formula & symmetry & functional & remark & result \\
\hline
Be4Si2O7(OH)2 & Cmc21 & r2SCAN meta-GGA & signs depend on the cell's orientation & second harmonic generation (SHG) coefficient d$_{32}$ -0.39 pm/V; second harmonic generation (SHG) coefficient d$_{33}$ -0.19 pm/V; second harmonic generation (SHG) coefficient d$_{31}$ -0.12 pm/V \\
PbZr$_{3}$O$_{8}$ & I$\bar{4}$2m & r2SCAN meta-GGA & signs depend on the cell's orientation & second harmonic generation (SHG) coefficient d$_{14}$ -1.37 pm/V \\
Sn$_{2}$B$_{2}$O$_{5}$ & P1 & r2SCAN meta-GGA & signs depend on the cell's orientation & second harmonic generation (SHG) coefficient d$_{11}$ 3.23 pm/V; second harmonic generation (SHG) coefficient d$_{33}$ -2.90 pm/V; second harmonic generation (SHG) coefficient d$_{12}$ -1.52 pm/V; second harmonic generation (SHG) coefficient d$_{13}$ 1.31 pm/V; second harmonic generation (SHG) coefficient d$_{22}$ -1.13 pm/V; second harmonic generation (SHG) coefficient d$_{16}$ 0.81 pm/V \\
Li$_{2}$ZnGeO$_{4}$ & Pc & r2SCAN meta-GGA & signs depend on the cell's orientation & second harmonic generation (SHG) coefficient d$_{11}$ 1.21 pm/V; second harmonic generation (SHG) coefficient d$_{13}$ -0.51 pm/V; second harmonic generation (SHG) coefficient d$_{31}$ 0.33 pm/V; second harmonic generation (SHG) coefficient d$_{32}$ -0.16 pm/V; second harmonic generation (SHG) coefficient d$_{33}$ 0.06 pm/V; second harmonic generation (SHG) coefficient d$_{12}$ -0.02 pm/V \\